compound, symmetry, method, result
PbLiCsO3, P21/m, r2SCAN+rVV10, unit cell volume (Z = 2) 200.4 Å³; volume per atom 16.70 Å³
Cs2HgI, Cmcm, r2SCAN+SOC, conventional cell volume 893.7 Å³; number of atoms in the cell 16; volume per atom 55.86 Å³
Pd2Ag2Ba2Sb3, I-4m2, OFR2, volume of the conventional unit cell 477.3 Å³; number of formula units Z 2; volume per atom 26.52 Å³
NbScCaRaO6, F-43m, HSE06, conventional cell volume 544.3 Å³; number of atoms in the cell 40
TcRe, P-6m2, r2SCAN, unit cell volume 28.92 Å³; number of atoms in the cell 2
RuMnF8, C2221, r2SCAN+U, unit-cell volume (Z = 4) 620.8 Å³; volume per atom 15.52 Å³
AlGaO3, R32, vdW-DF-cx, "unit cell volume (hexagonal axes, Z = 6) 280.2 Å³"
ZrPt2In, P42/mmc, PBEsol, volume of the unit cell 288.4 Å³; number of atoms in the cell 16
cubic ReO3, -, r2SCAN+SOC, unit-cell volume (Z = 1) 52.59 Å³
TiB, Pnma, vdW-DF3-opt2, conventional cell volume (8 atoms) 84.00 Å³
Pb2Bi2O7, Fd-3m, MACE-MPA-0 (machine-learned potential), volume of the unit cell (88 atoms) 1436 Å³; volume per atom 16.32 Å³
HoAgTe2, P-421m, PBEsol, conventional cell volume 226.6 Å³; number of atoms in the cell 8
WV8, I4/mmm, PET-OMat-S (machine-learned potential), cell volume V 247.3 Å³; number of formula units Z 2
chalcopyrite GaCuTe2, -, PBEsol, unit cell volume (Z = 4) 428.9 Å³
FrRbK2OCl2, I4mm, PBEsol, volume of the unit cell 447.1 Å³; number of atoms in the cell 14
SnHf3O8, P-43m, r2SCAN, volume of the conventional unit cell 131.2 Å³; number of atoms in the cell 12
C3H7NO2Se, P212121, MACE-MPA-0+D3(BJ) (machine-learned potential), unit-cell volume 554.7 Å³; number of atoms in the cell 56; volume per atom 9.906 Å³
Al2PtIrLa, I4mm, PBE, volume of the conventional unit cell 195.9 Å³; number of atoms in the cell 10
In2HgCu2Se3S2, Cm, HISS, cell volume (Z = 2) 479.0 Å³; volume per atom 23.95 Å³
InTi, R-3m, r2SCAN, "cell volume V (hexagonal axes, 6 atoms) 118.6 Å³"
YZrNi2, P21/m, r2SCAN, unit cell volume (Z = 2) 145.6 Å³; volume per atom 18.20 Å³
Nb2FeCa3O9, P-3m1, r2SCAN, cell volume 185.6 Å³; number of atoms in the cell 15; volume per atom 12.37 Å³
RhMgKH6, F-43m, r2SCAN+SOC, volume of the unit cell 374.5 Å³; number of formula units Z 4
MgS, P63mc, MACE-MPA-0 (machine-learned potential), conventional cell volume (Z = 6) 278.6 Å³; volume per atom 23.22 Å³